DFT results

BiK3Se3 (space group P213) was studied in r²SCAN+rVV10, where its vib. entropy (50 K) equals 58.1 J/(mol K), its vib. entropy (100 K) equals 139.3 J/(mol K), its vib. entropy (200 K) equals 246.4 J/(mol K), its vib. entropy (298 K) equals 313.6 J/(mol K), its vib. entropy (600 K) equals 434.0 J/(mol K) and its vib. entropy (1000 K) equals 522.9 J/(mol K).

Np2BaS4 (space group Cmcm) was studied in r²SCAN+rVV10, where its energy above the convex hull equals 26 meV per atom, its cohesive energy of the solid equals 5.68 eV per atom, its total density of states (TDOS) at EF equals 0.07 per eV per atom, its unenhanced Sommerfeld coefficient γ equals 1.19 mJ/(mol K²), its crystallographic density Dx equals 6.46 g/cc and its formation energy with SOC equals -2.104 eV per atom.

Within r²SCAN+rVV10, (GeO2)0.356(SiO2)0.289(TiO2)0.244(Ta2O5)0.111 glass (remark: a learned potential made the glass) is found to have a vibrational entropy at 300 K of 2.16 k_B per atom and a ZPVE of 83.2 meV per atom.

AuPdRhNb (space group I-4m2) was studied in r2SCAN meta-GGA, where its energy above the convex hull equals 30 meV per atom, its cohesive energy of the solid equals 5.23 eV per atom, its total density of states (TDOS) at EF equals 0.42 per eV per atom, its unenhanced Sommerfeld coefficient γ equals 3.92 mJ/(mol K²), its crystallographic density Dx equals 13.26 g/cc and its formation energy with SOC equals -0.400 eV per atom.

Sc3P (space group Pnma) was studied in r2SCAN meta-GGA, where its isochoric molar heat capacity at 50 K equals 17.2 J/(mol K), its isochoric molar heat capacity at 100 K equals 52.4 J/(mol K), its isochoric molar heat capacity at 200 K equals 82.8 J/(mol K), its isochoric molar heat capacity at 298 K equals 91.6 J/(mol K), its isochoric molar heat capacity at 600 K equals 97.6 J/(mol K) and its isochoric molar heat capacity at 1000 K equals 98.8 J/(mol K).

Within PBEsol+DMFT, a film with its surfaces parallel to the (0001) planes of TiGe2 (roughly 11 Å in thickness, outermost Ti sites occupied by Hf) is found to have a linear specific heat coefficient γ of 3.531 mJ/(mol K²).

Au4Mg2Sr3 (space group C2/m) was studied in r2SCAN meta-GGA, where its energy above the convex hull equals 34 meV per atom, its cohesive energy of the solid equals 3.20 eV per atom, its total density of states (TDOS) at EF equals 0.50 per eV per atom, its unenhanced Sommerfeld coefficient γ equals 10.62 mJ/(mol K²), its crystallographic density Dx equals 7.70 g/cc and its formation energy with SOC equals -0.707 eV per atom.

Within r2SCAN meta-GGA, HoLiO2 (space group P21/c) is found to have an isochoric molar heat capacity at 50 K of 11.6 J/(mol K), an isochoric molar heat capacity at 100 K of 31.6 J/(mol K), an isochoric molar heat capacity at 200 K of 62.8 J/(mol K), an isochoric molar heat capacity at 298 K of 78.4 J/(mol K), an isochoric molar heat capacity at 600 K of 93.6 J/(mol K) and an isochoric molar heat capacity at 1000 K of 97.6 J/(mol K).

Within r2SCAN meta-GGA, Ga3Ir4NiLa2 (space group P-4m2) is found to have an energy above the convex hull of 66 meV per atom, a cohesive energy of the solid of 5.63 eV per atom, a total density of states (TDOS) at EF of 0.56 per eV per atom, an unenhanced Sommerfeld coefficient γ of 13.1 mJ/(mol K²), a crystallographic density Dx of 11.82 g/cc and a formation energy with SOC of -0.664 eV per atom.

Within r2SCAN meta-GGA, In3Rh4Y2 (space group Cmce) is found to have an energy above the convex hull of 60 meV per atom, a cohesive energy of the solid of 4.84 eV per atom, a total density of states (TDOS) at EF of 0.45 per eV per atom, an unenhanced Sommerfeld coefficient γ of 9.63 mJ/(mol K²) and a crystallographic density Dx of 8.84 g/cc.

Cu2La (space group P6/mmm) was studied in r2SCAN meta-GGA, where its vib. entropy (50 K) equals 19.5 J/(mol K), its vib. entropy (100 K) equals 53.1 J/(mol K), its vib. entropy (200 K) equals 99.0 J/(mol K), its vib. entropy (298 K) equals 127.5 J/(mol K), its vib. entropy (600 K) equals 179.1 J/(mol K) and its vib. entropy (1000 K) equals 217.2 J/(mol K).

Within r²SCAN+rVV10, BiB4O9H3 (space group P-1) is found to have an isochoric molar heat capacity at 50 K of 41 J/(mol K), an isochoric molar heat capacity at 100 K of 87 J/(mol K), an isochoric molar heat capacity at 200 K of 158 J/(mol K), an isochoric molar heat capacity at 298 K of 214 J/(mol K), an isochoric molar heat capacity at 600 K of 316 J/(mol K) and an isochoric molar heat capacity at 1000 K of 367 J/(mol K).